- Li₂HgZrF₈ (I4̄, No. 82): DFT (r2SCAN) electron DOS effective mass 1.0 mₑ, effective density of states in the conduction band at 300 K 2.7e+19 cm⁻³, ΔE to next CB 1.82 eV, effective mass (holes) 20 mₑ, density of states effective mass of holes 30 mₑ, NV (300 K) 4.1e+21 cm⁻³